{"formula": "BaSnV2O8", "sg": "P-3", "xc": "r²SCAN", "energy above hull [meV/atom]": 9, "cohesive energy [eV/atom]": 5.71, "density [g/cm³]": 4.33, "formation energy with spin-orbit coupling [eV/atom]": -2.596}
{"formula": "Li4Mn(PO4)P(102) surface", "sg": "P-421m", "xc": "r²SCAN", "surface ionization energy [eV]": 3.43}
{"formula": "Mg2RhAg", "sg": "P4/mmm", "xc": "r²SCAN", "wavelength (dip in reflectance) [nm]": 470, "reflectance (dip in reflectance) [%]": 45}
{"formula": "B6P", "sg": "Cmce", "xc": "r2SCAN+rVV10", "theoretical least direct gap [eV]": 2.92}
{"formula": "Na2MgPuTe4", "sg": "P2/m", "xc": "r2SCAN+rVV10", "sizes of spin moments (with spin-orbit coupling, Pu) [μB]": 4.31}
{"formula": "Li2CuSiS4", "sg": "Pmn21", "xc": "r²SCAN", "energy of formation [eV per atom]": -0.92}
{"formula": "KNaCeF6", "sg": "P-3", "xc": "r²SCAN", "energy of formation [eV per atom]": -3.63}
{"formula": "Sn2SiC", "sg": "P3m1", "xc": "PET-OMat-S (machine-learned potential)", "highest zone-centre vibration of the computed cell [cm⁻¹]": 492.6}
{"formula": "MgRh2Cu", "sg": "C2/m", "xc": "r²SCAN", "unscreened plasma energy of free electrons [eV]": 5.36, "least unscreened plasma energy over polarisations [eV]": 3.40, "lowest plasmon [eV]": 9.52, "plasmonic quality −ε1/ε2 at 633 nm": 0.46, "sunlight absorbed by an opaque piece [%]": 32, "daylight through a 10 nm film [%]": 22}
{"formula": "Cd2OS", "sg": "P3m1", "case": "neutral Cd self-interstitial, 36-atom cell, from the pure elements", "xc": "SevenNet-l3i5 (machine-learned potential)", "defect formation energy [eV]": 0.86}
{"formula": "Ca3Pd8Bi", "sg": "R3m", "xc": "r²SCAN", "states at the Fermi level per eV per atom of its element (Ca 3d)": 0.20, "states at the Fermi level per eV per atom of its element (Pd 4d)": 0.58, "states at the Fermi level per eV per atom of its element (Bi 6s)": 0.030, "states at the Fermi level per eV per atom of its element (Bi 6p)": 0.99}
{"formula": "CuInGeS4", "sg": "I-4", "xc": "HSE06+D3", "theoretical least direct gap [eV]": 2.59, "theoretical band gap with spin-orbit coupling [eV]": 2.59, "density [g/cm³]": 4.20, "energy above competing phases [meV/atom]": 1, "experiment": "CuInGeS4 (tetragonal): density 4.02 g/cm³ (directly measured density)"}
{"formula": "C7H3Cl2N", "sg": "C2/m", "xc": "r2SCAN+rVV10", "electron density of states mass [m_e]": 4.3, "effective density of conduction states at 300 K [per cm³]": 2.2e+20, "distance to the next conduction band [eV]": 0.00, "hole mass [m_e]": 8.0, "hole density of states mass [m_e]": 7.2, "effective density of valence states at 300 K [per cm³]": 4.9e+20}
{"formula": "CaMgCu", "sg": "Cmcm", "xc": "r²SCAN", "colour CIELAB (L*)": 90, "colour CIELAB (a*)": 0.00, "colour CIELAB (b*)": 4, "colour CIELAB (C*)": 4}
{"formula": "Co3V2O8", "sg": "Cmc21", "xc": "r2SCAN+U", "elastic constant (C11) [GPa]": 195, "elastic constant (C12) [GPa]": 86.1, "elastic constant (C13) [GPa]": 93.8, "elastic constant (C22) [GPa]": 228, "elastic constant (C23) [GPa]": 95.0, "elastic constant (C33) [GPa]": 214}
{"formula": "Ge2P2Se6", "sg": "Pc", "xc": "r2SCAN+rVV10 shifted to the HSE06 gap", "refractive index at long wavelengths": 2.93, "electronic permittivity": 8.56, "refractive index at 589 nm": 3.31, "birefringence at long wavelengths": 0.145, "birefringence at 589 nm": 0.241, "onset of direct absorption at 1 per μm [eV]": 2.38}
{"formula": "Cs2CdBr4", "sg": "Pnma", "xc": "r2SCAN+rVV10 shifted to the HSE06 gap", "onset of direct absorption at 1 per μm [eV]": 4.58, "theoretical onset above band gap [eV]": 0.07, "onset of direct absorption at 10 per μm [eV]": 5.22, "direct absorption at 589 nm [per μm]": 0.00, "efficiency of an ideal solar cell 0.5 μm thick by direct absorption [%]": 0.0}
{"formula": "M-type YTaO4", "case": "self-trapped hole polaron", "xc": "r²SCAN", "trapping energy [eV]": 0.46, "level above valence band [eV]": 1.55, "distortion energy [eV]": 1.09, "hopping barrier [eV]": 0.20}
{"formula": "Ce(IO3)2F2", "sg": "Pna21", "xc": "r2SCAN shifted to the HSE06 gap", "refractive index at long wavelengths": 2.05, "electronic permittivity": 4.21, "refractive index at 589 nm": 2.17, "birefringence at long wavelengths": 0.126, "birefringence at 589 nm": 0.169, "Abbe number": 8.4}
{"formula": "BaSrZnS3", "sg": "Pnma", "xc": "r2SCAN+rVV10", "mean on site force constant (Ba) [N/m]": 79, "mean on site force constant (Sr) [N/m]": 77, "mean on site force constant (Zn) [N/m]": 104, "mean on site force constant (S) [N/m]": 97}
{"formula": "TlPrP2Se6", "sg": "P21/c", "xc": "r2SCAN+rVV10", "remark": "4f levels left out", "energy above hull [meV/atom]": 0.0, "density [g/cm³]": 5.50, "formation energy with spin-orbit coupling [eV/atom]": -0.775}
{"formula": "VS2", "sg": "P63mc", "xc": "r2SCAN+SOC", "orbital moments (spins along c, V) [μB]": -0.013, "orbital moments (spins along a, V) [μB]": -0.019}
{"formula": "Mn2ZrAl", "sg": "Fm-3m", "xc": "r²SCAN", "remark": "metallic, and in good metals electrons carry most of the heat", "bulk over shear modulus": 1.73, "longitudinal sound speed [km/s]": 5.08, "transverse sound speed [km/s]": 2.90, "mean sound speed [km/s]": 3.23, "Debye temperature [K]": 380, "minimum lattice thermal conductivity [W/(m K)]": 0.95}
{"formula": "Ge2SiAs3", "sg": "C2/m", "case": "O on the As site, site 4i at 0.34 0 0.33", "xc": "r2SCAN+rVV10 with HSE06 band edges", "zero phonon line (electron capture at charge 0) [eV]": 0.66, "relaxation energy (electron capture at charge 0) [eV]": 0.36, "mean phonon energy (electron capture at charge 0) [meV]": 25, "lower bound on the Huang Rhys factor (electron capture at charge 0)": 14.6, "classical barrier to nonradiative capture (electron capture at charge 0) [eV]": 0.06}
{"formula": "FrLaF4", "sg": "Pnma", "xc": "r²SCAN", "rms displacement along one axis at 0 K (Fr) [Å]": 0.039, "rms displacement along one axis at 0 K (La) [Å]": 0.034, "rms displacement along one axis at 0 K (F) [Å]": 0.067}
{"formula": "glassy Si15B17N38H30 (density 1.950 g/cm³)", "xc": "r2SCAN+rVV10", "remark": "a learned potential made the glass; this method failed its lab check; its conductivities tend to be low", "Allen-Feldman thermal conductivity (100 K) [W/(m K)]": 0.313, "Allen-Feldman thermal conductivity (150 K) [W/(m K)]": 0.466, "Allen-Feldman thermal conductivity (200 K) [W/(m K)]": 0.586, "Allen-Feldman thermal conductivity (250 K) [W/(m K)]": 0.681, "Allen-Feldman thermal conductivity (400 K) [W/(m K)]": 0.865, "Allen-Feldman thermal conductivity (500 K) [W/(m K)]": 0.936}
{"formula": "ScLaZnIn", "sg": "F-43m", "xc": "WC", "density of states within about 0.2 eV of the Fermi level [states/eV per atom]": 0.936, "mean Fermi velocity [10⁵ m/s]": 2.720}
{"formula": "Cr2AlC MAX phase", "sg": "P63/mmc", "xc": "LAK", "elastic constant C33 [GPa]": 297, "elastic constant C44 [GPa]": 116, "elastic constant C66 [GPa]": 120}
{"formula": "CsTbCdTe3", "sg": "Cmcm", "xc": "HSE06", "remark": "4f levels left out", "theoretical least direct gap [eV]": 2.25}
{"formula": "Li2OsBr6", "sg": "P-31m", "xc": "r2SCAN+rVV10", "electron mass (in the ab plane) [m_e]": 4.5, "electron mass (along c) [m_e]": 12}
{"formula": "PbS", "sg": "Pnma", "xc": "HSE06+SOC", "undoped Seebeck coefficient (a, 600 K) [μV/K]": -774, "undoped Seebeck coefficient (a, 900 K) [μV/K]": -677, "undoped Seebeck coefficient (b, 600 K) [μV/K]": 135, "undoped Seebeck coefficient (b, 900 K) [μV/K]": 99, "undoped Seebeck coefficient (c, 600 K) [μV/K]": 165, "undoped Seebeck coefficient (c, 900 K) [μV/K]": 145}
{"formula": "Ca3SnSe4", "sg": "P4/mmm", "xc": "r2SCAN and r2SCAN+rVV10", "electronic permittivity": 10.9, "ionic permittivity": 91.0, "refractive index": 3.30, "birefringence": 1.042, "reflectance below the gap": 0.286, "electronic polarisability [Å³ per formula unit]": 38.3}